DFT results

| compound | symmetry | functional | optical absorption per unit volume of a small spherical particle in water between 400 and 700 nm [μm²/μm³] | optical absorption per unit volume of a small spherical particle in water between 700 and 1350 nm [μm²/μm³] |
|---|---|---|---|---|
| Ni4PdPt4 | I4/mmm | r2SCAN meta-GGA | 14 | 2.9 |
| LaO (lanthanum monoxide) | P6₃/m | r2SCAN+rVV10 | 37 | 8.9 |
| Al₄GaTi | Cmc2₁ | r2SCAN meta-GGA | 8.5 | 3.0 |
| Al₁₆Pt₇Ti₆ | Fm-3m | r2SCAN meta-GGA | 13 | 4.9 |
| AlZnAu₃ | Cmcm | r2SCAN meta-GGA | 14 | 2.4 |
| Zn₃Pt₁₂Ti | P4/mmm | r2SCAN meta-GGA | 11 | 3.7 |
| Y₄La | I4/m | r2SCAN meta-GGA | 21 | 5.8 |
| AlPtSr₂ | R3m | r2SCAN+rVV10 | 46 | 10 |
| LaSc2Mg | P4mm | r2SCAN meta-GGA | 22 | 4.9 |
| Cu₂C₂N₃H₂Cl₂ | Imma | r2SCAN meta-GGA | 0.88 | 4.6 |
| Sc₅Se₅S₂ | C2/m | r2SCAN meta-GGA | 3.9 | 4.5 |
| Pb₂AsAt | R-3m | r2SCAN+rVV10 | 6.4 | 1.5 |
| Ni₄La₃As₄ | Immm | r2SCAN meta-GGA | 17 | 6.2 |
| Al₈ScLa₃ | P3m1 | r2SCAN meta-GGA | 11 | 4.1 |
| In₃ZnPt₂Ca₂ | Cm | r2SCAN meta-GGA | 19 | 5.7 |
| Mg5AgAl | C2/c | r2SCAN meta-GGA | 6.8 | 1.7 |
| Ti2RhIr5 | Pbam | r2SCAN meta-GGA | 5.6 | 4.1 |
| AuPtNb₂ | Cmmm | r2SCAN meta-GGA | 15 | 3.9 |
| Pd3ZnB | Cc | r2SCAN meta-GGA | 18 | 5.9 |
| AuY₄PSe₂ | P2/m | r2SCAN meta-GGA | 18 | 14 |
| ordered YTe₀.₇₅S₀.₂₅ | R-3m | r2SCAN+rVV10 | 31 | 8.8 |
| NbFe2Ir | P4/mmm | r2SCAN meta-GGA | 10 | 3.6 |
| 2H-niobium(IV) telluride | - | r2SCAN+rVV10 | 8.1 | 4.5 |
| In₅Rh₂Ca | Immm | r2SCAN meta-GGA | 21 | 5.2 |